Calculated properties

r2SCAN+rVV10 run on C9H3BCl4F2N2 (space group P-1) finished: Bader volume averaged over C sites = 9.4 Å³, Bader volume averaged over H sites = 6.2 Å³, Bader volume averaged over B sites = 1.2 Å³, Bader volume averaged over N sites = 11.8 Å³, Bader volume averaged over Cl sites = 29.4 Å³, Bader volume averaged over F sites = 16.1 Å³
DFT (r2SCAN) run on Co4NiGa5 (space group P4/mmm) finished: Bader volume averaged over Co sites = 11.9 Å³, Bader volume averaged over Ni sites = 12.0 Å³, Bader volume averaged over Ga sites = 11.5 Å³
r2SCAN+rVV10 run on C13H15BrNO5Re (space group P-1) finished: Bader volume averaged over N sites = 12.3 Å³, Bader volume averaged over H sites = 6.2 Å³, Bader volume averaged over Re sites = 14.1 Å³, Bader volume averaged over C sites = 9.7 Å³, Bader volume averaged over O sites = 16.9 Å³, Bader volume averaged over Br sites = 39.8 Å³
DFT (r2SCAN) run on Cr5Ir6Ga (space group Immm) finished: Bader volume averaged over Cr sites = 9.4 Å³, Bader volume averaged over Ir sites = 17.8 Å³, Bader volume averaged over Ga sites = 10.2 Å³
DFT (r2SCAN) run on Sr6N3ClF2 (space group P-3m1) finished: Bader volume averaged over Sr sites = 18.7 Å³, Bader volume averaged over N sites = 21.6 Å³, Bader volume averaged over Cl sites = 30.7 Å³, Bader volume averaged over F sites = 17.2 Å³
DFT (r2SCAN) run on Mg3ZnS4 (space group P-43m) finished: Bader volume averaged over Mg sites = 6.3 Å³, Bader volume averaged over Zn sites = 13.6 Å³, Bader volume averaged over S sites = 35.6 Å³
r2SCAN+rVV10 run on C11H8FeN4O7 (space group P-1) finished: Bader volume averaged over Fe sites = 9.0 Å³, Bader volume averaged over C sites = 8.8 Å³, Bader volume averaged over O sites = 17.6 Å³, Bader volume averaged over N sites = 20.2 Å³, Bader volume averaged over H sites = 1.8 Å³
r2SCAN+U+rVV10 run on Rb6MnI8 (space group R-3) finished: Bader volume averaged over Rb sites = 29.6 Å³, Bader volume averaged over Mn sites = 14.3 Å³, Bader volume averaged over I sites = 54.5 Å³
r2SCAN+U run on FePdTeO6 (space group C2) finished: Bader volume averaged over Fe sites = 9.7 Å³, Bader volume averaged over Pd sites = 10.8 Å³, Bader volume averaged over Te sites = 8.6 Å³, Bader volume averaged over O sites = 12.2 Å³
r2SCAN+rVV10 run on calcium telluride (space group P63/mmc) finished: Bader volume averaged over Ca sites = 14.8 Å³, Bader volume averaged over Te sites = 49.8 Å³
DFT (r2SCAN) run on Hf3PdAl3Si2 (space group P-62m) finished: Bader volume averaged over Hf sites = 14.9 Å³, Bader volume averaged over Pd sites = 27.8 Å³, Bader volume averaged over Al sites = 8.6 Å³, Bader volume averaged over Si sites = 25.1 Å³
r2SCAN+U run on NaTl2CeBr6 (space group P21/c) finished: Bader volume averaged over Na sites = 9.8 Å³, Bader volume averaged over Tl sites = 33.2 Å³, Bader volume averaged over Ce sites = 20.9 Å³, Bader volume averaged over Br sites = 41.5 Å³
DFT (r2SCAN) run on LaAu4Ga2Al (space group R-3m) finished: Bader volume averaged over La sites = 21.9 Å³, Bader volume averaged over Au sites = 24.2 Å³, Bader volume averaged over Ga sites = 15.9 Å³, Bader volume averaged over Al sites = 6.3 Å³
r2SCAN+rVV10 run on C13H16I2N4O (space group P-1) finished: Bader volume averaged over C sites = 9.6 Å³, Bader volume averaged over H sites = 5.8 Å³, Bader volume averaged over O sites = 19.2 Å³, Bader volume averaged over N sites = 12.5 Å³, Bader volume averaged over I sites = 53.4 Å³
DFT (r2SCAN) run on V5Mo7 (space group C2/m) finished: Bader volume averaged over V sites = 11.4 Å³, Bader volume averaged over Mo sites = 16.8 Å³
DFT (r2SCAN) run on ZrRhGa (space group P63/mmc) finished: Bader volume averaged over Zr sites = 13.8 Å³, Bader volume averaged over Rh sites = 20.4 Å³, Bader volume averaged over Ga sites = 15.2 Å³